r²SCAN+U gives K5Co2F12 (C2/m) (remark: the magnetic order is undecided) a magnetic moment of 0.05 Bohr magnetons per atom.
PBEsol, harmonic gives LiHgBi (F4̄3m, no. 216) a lowest non-acoustic phonon frequency at Γ using the PBEsol functional (negative values denote imaginary modes) of 100 1/cm, a PBEsol wavenumber of the highest mode at q = 0 with no LO-TO correction of 183 1/cm, a minimum phonon wavenumber over wave vectors that double the unit cell (DFT-PBEsol, negative when imaginary) of 22 1/cm, a largest imaginary phonon frequency from PBEsol (shown as negative, 0 if none) of 0 1/cm, a PBEsol highest phonon frequency ω_max of 228 1/cm and an average phonon frequency (PBEsol) of 112 1/cm.
DFT-PBE predicts that MgGeTi₂O₆ (R3, no. 146) has an ε(0) of 114.8.
vdW-DF3-opt2 predicts that InSCl (P2₁/m, no. 11) has a mass density of 4.11 g/cm³ and an energy relative to the most stable decomposition products of 32 meV/atom.
r²SCAN+U gives Sr₂SnWO₆ (P2₁/c, no. 14) a formation energy from the elements of -2.50 eV atom⁻¹.
PET-OMat-S (machine-learned potential) gives molybdenum diphosphide (P6/mmm, no. 191) a volume of 13.9 Å^3/atom.
DFT-PBEsol gives RbSn₂P₃O₁₂ (R3̄, no. 148) (-0.8% uniaxial strain along [0001]) a computed VBM–CBM gap of 3.67 eV.
DFT-r2SCAN predicts that Ti₂Sn (P6₃/mmc, no. 194) has a maximum local moment m_max of 0.89 Bohr magnetons, a saturation magnetisation μ_0M_s of 0.00 T and a Fermi-level spin polarization magnitude of 0.0 %.